Simulation summary

tetragonal CrAu6In [P4/mmm], iron at the chromium position, substitution level 1/4 by r²SCAN+rVV10 (remark: not the ground state) => total spin moment m_s of the cell 15.87 μB, maximum spin magnetic moment on a single atom 3.978 μB
trigonal MgCdSSe [P3m1], antimony at the sulfur position (site 3 of 3), substitution level 1/9 by PBEsol => total spin moment m_s of the cell 1 μB, maximum spin magnetic moment on a single atom 0.284 μB
cubic gallium mononitride, chromium at the gallium position, 12.5% Cr substitution by LDA => total spin moment m_s of the cell 2.984 μB, maximum spin magnetic moment on a single atom 2.819 μB
α-divanadium pentoxide, rhodium at the vanadium position, substitution level 1/8 by r2SCAN => total spin moment m_s of the cell 2 μB, maximum spin magnetic moment on a single atom 0.873 μB
monoclinic UPb2TeO8 [P21/c], neutral oxygen vacancy (site 3 of 4), 24-atom supercell by PBEsol => total spin moment m_s of the cell 2 μB
rhombohedral NiRhF6 [R-3], neutral fluorine self-interstitial, 32-atom supercell by OFR2 => total spin moment m_s of the cell 11 μB, maximum spin magnetic moment on a single atom 1.733 μB
hexagonal Al3As2Sb [P63mc], neutral aluminum vacancy (next to 4 As), 48-atom supercell by PBEsol (remark: doubtful: the moment doesn't fit the electron count, so bands are partly filled on this k-mesh) => total spin moment m_s of the cell 0.778 μB, maximum spin magnetic moment on a single atom 0.155 μB
monoclinic CsH2SI [P21/m], selenium at the iodine position, substitution level 1/6 by PBEsol => total spin moment m_s of the cell 1.002 μB, maximum spin magnetic moment on a single atom 0.472 μB
rhombohedral Na2ZrTeO6 [R-3], vanadium at the zirconium position, substitution level 1/4 by PBEsol+SOC => total spin moment m_s of the cell 1 μB, maximum spin magnetic moment on a single atom 0.947 μB, largest magnitude of the atomic orbital moment μ_L 0.242 μB
trigonal In2Al4P5As [P3m1], neutral aluminum vacancy (site 3 of 4), 48-atom supercell by r²SCAN+D3(BJ) (remark: doubtful: the moment doesn't fit the electron count, so bands are partly filled on this k-mesh) => total spin moment m_s of the cell 1.444 μB, maximum spin magnetic moment on a single atom 0.288 μB
triclinic NbSe2IBr [P-1], sulfur at the iodine position, substitution level 1/6 by r²SCAN+D3(BJ) => total spin moment m_s of the cell 1 μB, maximum spin magnetic moment on a single atom 0.491 μB
Ruddlesden–Popper Sr3Ti2O7 [I4/mmm], Mo substituting for Ti, 1 in 4 by PBEsol (remark: doubtful: the moment doesn't fit the electron count, so bands are partly filled on this k-mesh) => total spin moment m_s of the cell 1.248 μB, maximum spin magnetic moment on a single atom 0.688 μB
trigonal RbGeSbBr6 [P312], neutral rubidium self-interstitial, 27-atom supercell by DD-RSH-CAM => total spin moment m_s of the cell 1 μB
monoclinic Cd4GeSe6 [Cc], phosphorus at the selenium position (site 1 of 6), substitution level 1/24 by LDA => total spin moment m_s of the cell 1 μB, maximum spin magnetic moment on a single atom 0.244 μB
Al2PAs [P1], neutral H interstitial, 32-atom cell by rSCAN (remark: doubtful: the moment doesn't fit the electron count, so bands are partly filled on this k-mesh) => total spin moment m_s of the cell 0.787 μB, maximum spin magnetic moment on a single atom 0.178 μB
trigonal Ba2MgF6 [P-3m1], oxygen at the fluorine position, substitution level 1/18 by optB88-vdW => total spin moment m_s of the cell 1 μB, maximum spin magnetic moment on a single atom 0.704 μB
hexagonal NaLiTe [P-62m], iodine at the tellurium position (next to 6 Li and 3 Na), substitution level 1/9 by N12 (remark: doubtful: the moment doesn't fit the electron count, so bands are partly filled on this k-mesh) => total spin moment m_s of the cell 0.628 μB, maximum spin magnetic moment on a single atom 0.017 μB